DFT results

Q: What does HSE06 + spin-orbit coupling give for electrons in NaZnSiO3(OH) (P212121)?
A: The maximum S²σ/τ at 600 K is 7.8 ×10¹⁰ W/(m K² s) and the maximum S²σ/τ at 900 K is 14 ×10¹⁰ W/(m K² s).

Q: What does r²SCAN + spin-orbit coupling give for holes in the valence band of rock-salt rubidium bromide?
A: The maximum S²σ/τ at 300 K is 14 ×10¹⁰ W/(m K² s), the maximum S²σ/τ at 600 K is 30 ×10¹⁰ W/(m K² s) and the maximum S²σ/τ at 900 K is 32 ×10¹⁰ W/(m K² s).

Task: estimate the r²SCAN + spin-orbit coupling result for holes in the valence band of Mg₃Nb₂O₈ (C2/m, #12).
Answer: maximum S²σ/τ at 300 K 23 ×10¹⁰ W/(m K² s), maximum S²σ/τ at 600 K 31 ×10¹⁰ W/(m K² s) and maximum S²σ/τ at 900 K 32 ×10¹⁰ W/(m K² s)

Q: What does HSE06 + spin-orbit coupling give for holes in TaO(PO4) (Pnma)?
A: The maximum S²σ/τ at 300 K is 17 ×10¹⁰ W/(m K² s), the maximum S²σ/τ at 600 K is 24 ×10¹⁰ W/(m K² s) and the maximum S²σ/τ at 900 K is 27 ×10¹⁰ W/(m K² s).